First-principles data

According to PBEsol+DMFT at 600 K with a fixed double counting, paramagnetic, ZrTiMn₄ (No. 160) (double counting: fixed, bands: pbesol, kelvin: 600) has a charge gap of the paramagnetic DMFT solution of 0.0 eV, a DMFT mass enhancement of 2.77, a DMFT electronic specific heat coefficient per formula unit of 92.8 mJ/(mol K²), a largest long-time local moment (z component, paramagnetic DMFT) of 1.55 μB and a largest DMFT instantaneous local moment m_inst along the spin quantisation axis of 2.58 μB.
At the DFT (r2SCAN) level, Sr6MgZn (I4/mmm) shows a principal EFG component V_zz at the Mg site of 0.04 ×10²¹ V/m², a principal EFG component V_zz at the Zn site of 1.35 ×10²¹ V/m², an asymmetry parameter of the electric field gradient at Zn of 0.00, a Zn quadrupolar coupling constant C_Q (absolute value) of 3.98 MHz and a maximum zinc nuclear quadrupole resonance (NQR) frequency of 1.20 MHz.